First-principles data

According to PBE, ZnHg8S3Te6 (P31m, trigonal) has an energy of mixing from Hg3STe2 and Zn3STe2 in the P3m1 structure of 7.213 meV/atom.